Task: estimate the DFT-HSE06 result for orthorhombic potassium tetrahydridozincate (#62).
Answer: electronic permittivity 2.85, refractive index 1.69, birefringence 0.006, reflectance below the gap 0.066 and electronic polarisability 10.3 Å³ per formula unit

Task: estimate the a dielectric-dependent hybrid+SOC result for a K$_{0.5}$Na$_{0.5}$Ta$_{0.5}$Sb$_{0.5}$O$_3$/La$_{0.5}$Bi$_{0.5}$Al$_{0.5}$Ga$_{0.5}$O$_3$ heterostructure on La$_{0.5}$Bi$_{0.5}$Al$_{0.5}$Ga$_{0.5}$O$_3$(001).
Answer: hole barrier from the first layer into the second -1.029 eV, computed first layer's gap 5.469 eV and computed second layer's gap 4.052 eV

Q: What does DFT-r2SCAN give for NiZr$_4$Si$_4$ (C2/m, no. 12)?
A: The shear modulus is 106 GPa, the Young's modulus is 260 GPa, the Poisson ratio is 0.22, the density is 5.92 g/cm³, the hydrostatic bulk modulus is 156 GPa and the universal anisotropy index is 0.21.

Q: What does r²SCAN+rVV10 shifted to the HSE06 gap give for Mg$_2$CaSb$_2$ (P$\bar{3}$m1, no. 164)?
A: The computed onset above band gap is 1.16 eV, the onset of direct absorption at 10 per μm is 2.65 eV, the direct absorption at 589 nm is 0.00 per μm and the efficiency of an ideal solar cell 0.5 μm thick by direct absorption is 6.3 %.